With r²SCAN, we obtain for LaBeThN3 in P21/m a r2SCAN gap without the coupling of 0.84 eV.
With r²SCAN, we obtain for the francium yttrium indium iodide Fr2YInI6 in Fm-3m a r2SCAN gap without the coupling of 2.53 eV.
With r²SCAN, we obtain for the calcium niobium nitride Ca2NbN3 in C2/c a r2SCAN gap without the coupling of 1.44 eV.
Calculations on FrRbAt2 in R-3m with r²SCAN yield a r2SCAN gap without the coupling of 3.50 eV.
Calculations on C9H7BrO2 in P1 with r²SCAN yield a r2SCAN gap without the coupling of 2.55 eV.
With r²SCAN, we obtain for the lithium silver chloride LiAg4Cl5 in P3m1 a r2SCAN gap without the coupling of 1.48 eV.
With r²SCAN, we obtain for the strontium magnesium tin chloride SrMgSn2Cl8 in P2/m a r2SCAN gap without the coupling of 3.28 eV.
Calculations on C13H16AgBrN2 in P-1 with r²SCAN yield a r2SCAN gap without the coupling of 3.54 eV.